DFT results

FeTe (space group Cmme), double counting: fixed, bands: r2scan, kelvin: 600 / r²SCAN+DMFT at 600 K with a fixed double counting, paramagnetic, with an assumed rate for phonons / ρ(T = 600 K) calculated within DMFT 510 μΩ·cm